DFT results

We ran r2SCAN+rVV10 on C₇H₅CaNO₅ (P2₁/c) and found that its layer thickness between outermost nuclei is 11.72 Å, its layer spacing in the crystal is 10.79 Å and its shortest contact between layers is 1.75 Å. When C₁₄H₁₆CdN₂O₆ (P2₁/c) is calculated with r2SCAN+rVV10, the layer thickness between outermost nuclei is 6.62 Å, the layer spacing in the crystal is 5.49 Å and the shortest contact between layers is 1.67 Å. When NbTe3 (Cmcm) is calculated with r2SCAN+rVV10, the layer thickness between outermost nuclei is 6.67 Å, the layer spacing in the crystal is 10.05 Å and the shortest contact between layers is 3.90 Å. We ran r2SCAN+rVV10 on Ni₂Ca₃Ba (C2/m) and found that its layer thickness between outermost nuclei is 4.72 Å, its layer spacing in the crystal is 7.38 Å and its shortest contact between layers is 4.07 Å. When GaAlS3 (Cmc21) is calculated with r2SCAN+rVV10, the layer thickness between outermost nuclei is 6.74 Å, the layer spacing in the crystal is 9.25 Å and the shortest contact between layers is 3.78 Å. We ran r2SCAN+rVV10 on ZnSeO3·H2O (P21/c) and found that its layer thickness between outermost nuclei is 3.89 Å, its layer spacing in the crystal is 6.41 Å and its shortest contact between layers is 3.04 Å. When NiSr₂Ba (Cmcm) is calculated with r2SCAN+rVV10, the layer thickness between outermost nuclei is 4.39 Å, the layer spacing in the crystal is 7.14 Å and the shortest contact between layers is 4.47 Å.